Computed values

r2SCAN+rVV10 predicts that Fm-3m Cs2ZrCl6(111) on R-3m KTbS2(0001) has an ideal work of separation (W_sep) of 0.425 J m⁻², a shortest nearest-neighbor distance across the interface of 2.96 Å and a dipole potential step across the interface of 1.54 eV. r2SCAN+rVV10 predicts that P-4m2 AlGaAs2(100) [zincblende (110)] on P4/nmm LaCuOS(102) has an ideal work of separation (W_sep) of 1.17 J m⁻², a shortest nearest-neighbor distance across the interface of 1.80 Å and a dipole potential step across the interface of 1.34 eV.